{"compound": "ZnInGaO4", "space_group": "R3m", "system": "Gd on Ga's site", "method": "DD-RSH-CAM", "zero-phonon line (ZPL) for electron capture at q = +1 [eV]": 3.51, "E_rel (e⁻ capture at q = +1) [eV]": 1.17, "avg. phonon energy (e⁻ capture at q = +1) [meV]": 46, "lower bound on the HR factor for electron capture at charge +1": 25.6, "classical barrier height Eb for radiationless electron capture at defect charge +1 [eV]": 1.18, "PL band maximum ħω_max for radiative capture of a CBM electron in charge state +1 [eV]": 2.35}
{"compound": "MgSeO3", "space_group": "Pnma", "system": "C on O's site, site 8d at 0.18 0.08 0.36", "method": "r2SCAN with HSE06 band edges", "E_ZPL (hole capture, initial charge -2) [eV]": 2.89, "relaxation energy for hole capture in charge state -2 [eV]": 1.28, "mean phonon energy ħω for hole capture at q = -2 [meV]": 33, "lower limit of the Huang-Rhys parameter for hole capture at q = -2": 39.0, "classical hole capture barrier (q = -2) [eV]": 0.50, "PL peak position for radiative hole capture by the -2 charge state [eV]": 1.61}